Q: What does r2SCAN+rVV10 give for Y6Sb3As2Se [C2/m, monoclinic]?
A: The elastic stiffness constant C44 is 75.1 GPa, the elastic stiffness constant C55 is 41.0 GPa, the elastic stiffness constant C66 is 39.0 GPa, the elastic stiffness constant C15 is 16.1 GPa, the elastic stiffness constant C25 is -9.8 GPa and the elastic stiffness constant C35 is -8.3 GPa.

Q: What does r2SCAN+rVV10 give for C12H32Cl2MgN4O6 [P-1, triclinic]?
A: The elastic stiffness constant C11 is 21.9 GPa, the elastic stiffness constant C12 is 7.9 GPa, the elastic stiffness constant C13 is 9.9 GPa, the elastic stiffness constant C22 is 28.9 GPa, the elastic stiffness constant C23 is 8.1 GPa and the elastic stiffness constant C33 is 25.6 GPa.

Q: What does r2SCAN give for Ca7Ga3N2 [Cmmm, orthorhombic]?
A: The elastic stiffness constant C44 is 36.4 GPa, the elastic stiffness constant C55 is 43.3 GPa and the elastic stiffness constant C66 is 39.2 GPa.

Q: What does r2SCAN give for CrAlGe [Fdd2, orthorhombic]?
A: The elastic stiffness constant C44 is 64.3 GPa, the elastic stiffness constant C55 is 48.8 GPa and the elastic stiffness constant C66 is 69.4 GPa.

Task: estimate the r2SCAN+rVV10 result for TlBr3 [C2/m, monoclinic].
Answer: elastic stiffness constant C44 5.9 GPa, elastic stiffness constant C55 5.9 GPa, elastic stiffness constant C66 7.8 GPa, elastic stiffness constant C15 1.4 GPa, elastic stiffness constant C25 -2.1 GPa and elastic stiffness constant C35 -0.3 GPa

Task: estimate the r2SCAN result for Sc5Ru6Si [Immm, orthorhombic].
Answer: elastic stiffness constant C44 55.3 GPa, elastic stiffness constant C55 95.4 GPa and elastic stiffness constant C66 52.6 GPa

Q: What does r2SCAN give for Y2CuAl [P4/mmm]?
A: The elastic stiffness constant C11 is 110 GPa, the elastic stiffness constant C12 is 41.1 GPa, the elastic stiffness constant C13 is 53.1 GPa, the elastic stiffness constant C33 is 111 GPa, the elastic stiffness constant C44 is 49.5 GPa and the elastic stiffness constant C66 is 49.3 GPa.

Task: estimate the r2SCAN result for MnTi4S8 [C2/m, monoclinic].
Answer: elastic stiffness constant C44 59.5 GPa, elastic stiffness constant C55 31.3 GPa, elastic stiffness constant C66 22.9 GPa, elastic stiffness constant C15 -2.2 GPa, elastic stiffness constant C25 3.1 GPa and elastic stiffness constant C35 -22.3 GPa

Task: estimate the r2SCAN result for Gd2HfS5 [Pnma, orthorhombic].
Answer: elastic stiffness constant C44 55.7 GPa, elastic stiffness constant C55 47.4 GPa and elastic stiffness constant C66 52.2 GPa

Task: estimate the r2SCAN result for ZnSnF4 [P-1, triclinic].
Answer: elastic stiffness constant C45 -3.1 GPa, elastic stiffness constant C46 -2.7 GPa and elastic stiffness constant C56 -6.2 GPa

Task: estimate the r2SCAN+rVV10 result for LaMg2Sb2 [P-3m1].
Answer: elastic stiffness constant C11 89.7 GPa, elastic stiffness constant C12 36.1 GPa, elastic stiffness constant C13 38.6 GPa, elastic stiffness constant C33 84.1 GPa, elastic stiffness constant C44 36.4 GPa and elastic stiffness constant C14 10.0 GPa

Q: What does r2SCAN give for YAg2BiS4 [P2/m, monoclinic]?
A: The elastic stiffness constant C44 is 26.1 GPa, the elastic stiffness constant C55 is 14.2 GPa, the elastic stiffness constant C66 is 13.2 GPa, the elastic stiffness constant C15 is 3.5 GPa, the elastic stiffness constant C25 is -3.2 GPa and the elastic stiffness constant C35 is -12.2 GPa.

Task: estimate the r2SCAN result for AgB2S4O16 [P-1].
Answer: elastic stiffness constant C45 -1.5 GPa, elastic stiffness constant C46 9.1 GPa and elastic stiffness constant C56 -3.2 GPa

Task: estimate the r2SCAN result for Ca2Rh2In [Immm, orthorhombic].
Answer: elastic stiffness constant C11 141 GPa, elastic stiffness constant C12 87.1 GPa, elastic stiffness constant C13 50.6 GPa, elastic stiffness constant C22 157 GPa, elastic stiffness constant C23 33.3 GPa and elastic stiffness constant C33 99.3 GPa

Task: estimate the r2SCAN+U result for Ca2TiVO6 [C2/m, monoclinic].
Answer: elastic stiffness constant C46 8.4 GPa

Q: What does r2SCAN give for MgScInS4 [Imma, orthorhombic]?
A: The elastic stiffness constant C11 is 121 GPa, the elastic stiffness constant C12 is 40.2 GPa, the elastic stiffness constant C13 is 65.6 GPa, the elastic stiffness constant C22 is 130 GPa, the elastic stiffness constant C23 is 61.6 GPa and the elastic stiffness constant C33 is 99.7 GPa.